At the r2SCAN level, Mg4P6N12Se (I-43m) (remark: signs depend on the cell's orientation) shows a piezoelectric stress coefficient (e14) of 0.31 C/m².
According to rev-vdW-DF2, Ag3Ni6NbTi5 (Cm) (far pair) (remark: doubtful: it includes the strain energy of another functional's geometry) has an interaction energy of the pair (negative for attraction) of -0.017 eV.